Calculated properties

compound	symmetry	case	method	phonon frequency below which 50% of the heat is carried [1/cm]	phonon frequency below which 90% of the heat is carried [1/cm]
orthorhombic BaCaGa$_{4}$O$_{8}$	#44	at T = 300 K	r²SCAN	49	225
Mn2CrSe3S	Cm	at 600 K	r²SCAN	54	119